First-principles data

## tetragonal Bi3 La7 N2 (space group #139)
r2SCAN+rVV10 results
unscreened Drude plasma energy: 3.21 eV
minimum Drude plasma frequency over polarization directions: 1.43 eV
energy of the lowest-lying plasmon: 10.97 eV
total solar absorptance of an opaque surface: 54 %
visible light transmittance of a 10 nm film: 45 %
energy width ΔE of the hyperbolic window: 0.00 eV

## rhombohedral Al7 Y3 Zn2 (space group #166)
r2SCAN meta-GGA results
unscreened Drude plasma energy: 3.13 eV
energy of the lowest-lying plasmon: 14.37 eV
plasmonic quality factor −ε1/ε2 at 633 nm: 0.14
total solar absorptance of an opaque surface: 36 %
visible light transmittance of a 10 nm film: 15 %
energy width ΔE of the hyperbolic window: 0.00 eV

## Mg4GaSn4 (space group I4/mmm)
r2SCAN meta-GGA results
unscreened Drude plasma energy: 6.57 eV
minimum Drude plasma frequency over polarization directions: 6.13 eV
energy of the lowest-lying plasmon: 13.10 eV
plasmonic quality factor −ε1/ε2 at 633 nm: 1.2
total solar absorptance of an opaque surface: 17 %
visible light transmittance of a 10 nm film: 12 %

## Pd6SnTe (space group P4/mmm)
r2SCAN meta-GGA results
unscreened Drude plasma energy: 3.82 eV
minimum Drude plasma frequency over polarization directions: 3.31 eV
energy of the lowest-lying plasmon: 20.98 eV
plasmonic quality factor −ε1/ε2 at 633 nm: 0.22
total solar absorptance of an opaque surface: 38 %
visible light transmittance of a 10 nm film: 18 %

## tetragonal C1 Mg2 Sb1 Sc1 (space group #123)
r2SCAN meta-GGA results
unscreened Drude plasma energy: 2.20 eV
minimum Drude plasma frequency over polarization directions: 1.75 eV
energy of the lowest-lying plasmon: 15.35 eV
total solar absorptance of an opaque surface: 57 %
visible light transmittance of a 10 nm film: 24 %
energy width ΔE of the hyperbolic window: 0.00 eV

## tetragonal Mo1 Nb4 Ru1 (space group #123)
r2SCAN meta-GGA results
unscreened Drude plasma energy: 5.77 eV
minimum Drude plasma frequency over polarization directions: 4.62 eV
energy of the lowest-lying plasmon: 10.78 eV
plasmonic quality factor −ε1/ε2 at 633 nm: 0.03
total solar absorptance of an opaque surface: 34 %
visible light transmittance of a 10 nm film: 13 %

## monoclinic As2 Ba4 Bi5 (space group #10)
r2SCAN+rVV10 results
unscreened Drude plasma energy: 3.74 eV
minimum Drude plasma frequency over polarization directions: 2.58 eV
energy of the lowest-lying plasmon: 10.80 eV
plasmonic quality factor −ε1/ε2 at 633 nm: 0.35
total solar absorptance of an opaque surface: 47 %

## ScHfAl2 (space group Cmmm)
r2SCAN meta-GGA results
unscreened Drude plasma energy: 4.19 eV
minimum Drude plasma frequency over polarization directions: 4.06 eV
energy of the lowest-lying plasmon: 15.57 eV
plasmonic quality factor −ε1/ε2 at 633 nm: 0.04
total solar absorptance of an opaque surface: 43 %
visible light transmittance of a 10 nm film: 27 %

## hexagonal Ge1 Ir1 Y1 (space group #189)
r2SCAN meta-GGA results
unscreened Drude plasma energy: 4.26 eV
minimum Drude plasma frequency over polarization directions: 1.54 eV
energy of the lowest-lying plasmon: 15.90 eV
total solar absorptance of an opaque surface: 46 %
visible light transmittance of a 10 nm film: 38 %
energy width ΔE of the hyperbolic window: 0.75 eV

## RhPdPtSn (space group Pmmm)
r2SCAN meta-GGA results
unscreened Drude plasma energy: 3.94 eV
minimum Drude plasma frequency over polarization directions: 3.72 eV
energy of the lowest-lying plasmon: 21.93 eV
plasmonic quality factor −ε1/ε2 at 633 nm: 0.11
total solar absorptance of an opaque surface: 38 %
visible light transmittance of a 10 nm film: 17 %

## CuCoMn4S8 (space group F-43m)
r2SCAN meta-GGA results
unscreened Drude plasma energy: 2.03 eV
energy of the lowest-lying plasmon: 20.53 eV
total solar absorptance of an opaque surface: 59 %
visible light transmittance of a 10 nm film: 45 %
average interband ε₂ between 800 and 2500 nm: 17

## monoclinic Ga3 Mg4 Ni2 (space group #12)
r2SCAN meta-GGA results
unscreened Drude plasma energy: 4.89 eV
minimum Drude plasma frequency over polarization directions: 4.03 eV
energy of the lowest-lying plasmon: 14.07 eV
plasmonic quality factor −ε1/ε2 at 633 nm: 0.42
total solar absorptance of an opaque surface: 36 %
visible light transmittance of a 10 nm film: 26 %

## trigonal Ca1 La1 N1 (space group #156)
r2SCAN+rVV10 results
unscreened Drude plasma energy: 1.76 eV
energy of the lowest-lying plasmon: 6.24 eV
plasmonic quality factor −ε1/ε2 at 633 nm: 0.01
total solar absorptance of an opaque surface: 58 %
visible light transmittance of a 10 nm film: 65 %
energy width ΔE of the hyperbolic window: 0.00 eV

## orthorhombic Ag1 Mg3 Pd1 (space group #63)
r2SCAN meta-GGA results
unscreened Drude plasma energy: 7.34 eV
minimum Drude plasma frequency over polarization directions: 7.12 eV
energy of the lowest-lying plasmon: 8.29 eV
plasmonic quality factor −ε1/ε2 at 633 nm: 0.91
total solar absorptance of an opaque surface: 21 %
visible light transmittance of a 10 nm film: 32 %

## orthorhombic Hf2 Zr1 (space group #63)
r2SCAN meta-GGA results
unscreened Drude plasma energy: 3.83 eV
minimum Drude plasma frequency over polarization directions: 3.21 eV
energy of the lowest-lying plasmon: 16.74 eV
total solar absorptance of an opaque surface: 41 %
visible light transmittance of a 10 nm film: 16 %
energy width ΔE of the hyperbolic window: 0.00 eV

## cubic N1 Re2 Zr4 (space group #227)
r2SCAN meta-GGA results
unscreened Drude plasma energy: 2.30 eV
energy of the lowest-lying plasmon: 20.17 eV
plasmonic quality factor −ε1/ε2 at 633 nm: 0.03
total solar absorptance of an opaque surface: 39 %
visible light transmittance of a 10 nm film: 16 %
average interband ε₂ between 800 and 2500 nm: 48

## rhombohedral P1 Sn2 Te1 (space group #166)
r2SCAN+rVV10 results
unscreened Drude plasma energy: 6.21 eV
minimum Drude plasma frequency over polarization directions: 5.54 eV
energy of the lowest-lying plasmon: 15.74 eV
plasmonic quality factor −ε1/ε2 at 633 nm: 0.43
total solar absorptance of an opaque surface: 32 %
visible light transmittance of a 10 nm film: 11 %

## monoclinic As1 S1 Sn4 Te2 (space group #10)
r2SCAN+rVV10 results
unscreened Drude plasma energy: 4.17 eV
minimum Drude plasma frequency over polarization directions: 4.03 eV
energy of the lowest-lying plasmon: 15.46 eV
plasmonic quality factor −ε1/ε2 at 633 nm: 0.18
total solar absorptance of an opaque surface: 35 %
visible light transmittance of a 10 nm film: 10 %

## cubic Cu1 S8 Zr4 (space group #216)
r2SCAN meta-GGA results
unscreened Drude plasma energy: 2.38 eV
energy of the lowest-lying plasmon: 0.78 eV
width of the transparent region above the plasmon frequency: 0.32 eV
total solar absorptance of an opaque surface: 70 %
visible light transmittance of a 10 nm film: 40 %
average interband ε₂ between 800 and 2500 nm: 1.1

## tetragonal Co2 Fe1 Ti1 (space group #123)
r2SCAN meta-GGA results
unscreened Drude plasma energy: 4.16 eV
minimum Drude plasma frequency over polarization directions: 3.88 eV
energy of the lowest-lying plasmon: 15.97 eV
total solar absorptance of an opaque surface: 45 %
visible light transmittance of a 10 nm film: 15 %
energy width ΔE of the hyperbolic window: 0.00 eV

## monoclinic Cu1 Ni4 Si1 (space group #12)
r2SCAN meta-GGA results
unscreened Drude plasma energy: 5.00 eV
minimum Drude plasma frequency over polarization directions: 4.68 eV
energy of the lowest-lying plasmon: 18.67 eV
plasmonic quality factor −ε1/ε2 at 633 nm: 0.54
total solar absorptance of an opaque surface: 35 %
visible light transmittance of a 10 nm film: 30 %

## Ti2ReOs (space group Fm-3m)
r2SCAN meta-GGA results
unscreened Drude plasma energy: 6.53 eV
energy of the lowest-lying plasmon: 12.66 eV
total solar absorptance of an opaque surface: 43 %
visible light transmittance of a 10 nm film: 17 %
average interband ε₂ between 800 and 2500 nm: 16

## orthorhombic Ca2 Pt2 Si1 (space group #43)
r2SCAN meta-GGA results
unscreened Drude plasma energy: 2.81 eV
minimum Drude plasma frequency over polarization directions: 1.61 eV
energy of the lowest-lying plasmon: 12.91 eV
plasmonic quality factor −ε1/ε2 at 633 nm: 0.19
total solar absorptance of an opaque surface: 44 %
visible light transmittance of a 10 nm film: 36 %

## tetragonal Ir1 La1 Sb1 (space group #109)
r2SCAN+rVV10 results
unscreened Drude plasma energy: 2.74 eV
minimum Drude plasma frequency over polarization directions: 2.06 eV
energy of the lowest-lying plasmon: 13.82 eV
total solar absorptance of an opaque surface: 51 %
visible light transmittance of a 10 nm film: 31 %
energy width ΔE of the hyperbolic window: 0.00 eV